Computed values

When Ba3PtSe2 in Immm is calculated with r2SCAN+rVV10, the Ba 5p orbital occupancy per atom is 6.0, the barycentre of the filled part of the Ba 5p band referenced to the valence band edge E_v is -11.83 eV, the Pt 5d orbital occupancy per atom is 9.7, the barycentre of the filled part of the Pt 5d band referenced to the valence band edge E_v is -0.56 eV, the Se 4p orbital occupancy per atom is 5.4 and the barycentre of the filled part of the Se 4p band referenced to the valence band edge E_v is -0.82 eV.

When WPt6In in No. 123 is calculated with r²SCAN, the W 5d orbital occupancy per atom is 4.7, the E_F-referenced center of mass of the occupied W 5d partial DOS is -4.20 eV, the Pt 5d orbital occupancy per atom is 9.0, the E_F-referenced center of mass of the occupied Pt 5d partial DOS is -4.02 eV, the In 5s orbital occupancy per atom is 1.2 and the E_F-referenced center of mass of the occupied In 5s partial DOS is -6.98 eV.

We ran r²SCAN on K2(OH)Cl in No. 11 and found that its Cl 3p orbital occupancy per atom is 5.8 and its barycentre of the filled part of the Cl 3p band referenced to the valence band edge E_v is -1.61 eV.

We ran r²SCAN on Y7Co4InGe12 in No. 83 and found that its In 5p orbital occupancy per atom is 2.1, its E_F-referenced center of mass of the occupied In 5p partial DOS is -2.95 eV, its Ge 4s orbital occupancy per atom is 1.4, its E_F-referenced center of mass of the occupied Ge 4s partial DOS is -8.82 eV, its Ge 4p orbital occupancy per atom is 2.8 and its E_F-referenced center of mass of the occupied Ge 4p partial DOS is -3.16 eV.

We ran r2SCAN+rVV10 on RuTa3S8 in No. 44 and found that its Ru 4d orbital occupancy per atom is 6.8, its E_F-referenced center of mass of the occupied Ru 4d partial DOS is -3.64 eV, its Ta 5d orbital occupancy per atom is 3.8, its S 3p orbital occupancy per atom is 4.4 and its E_F-referenced center of mass of the occupied S 3p partial DOS is -3.78 eV.

When PdAg7 in Fm-3m is calculated with r²SCAN, the Pd 4d orbital occupancy per atom is 9.6, the E_F-referenced center of mass of the occupied Pd 4d partial DOS is -2.18 eV, the Ag 4d orbital occupancy per atom is 9.9 and the E_F-referenced center of mass of the occupied Ag 4d partial DOS is -4.66 eV.

When Y2RuInC in P4/mmm is calculated with r²SCAN, the Y 4d orbital occupancy per atom is 2.0, the E_F-referenced center of mass of the occupied Y 4d partial DOS is -2.63 eV, the Ru 4d orbital occupancy per atom is 7.1, the E_F-referenced center of mass of the occupied Ru 4d partial DOS is -2.58 eV, the In 5s orbital occupancy per atom is 1.2 and the E_F-referenced center of mass of the occupied In 5s partial DOS is -6.13 eV.

We ran r2SCAN+rVV10 on InGaAlSb3 in No. 44 and found that its Al 3p orbital occupancy per atom is 1.9, its Sb 5s orbital occupancy per atom is 1.4, its barycentre of the filled part of the Sb 5s band referenced to the valence band edge E_v is -9.54 eV, its Sb 5p orbital occupancy per atom is 3.5 and its barycentre of the filled part of the Sb 5p band referenced to the valence band edge E_v is -2.76 eV.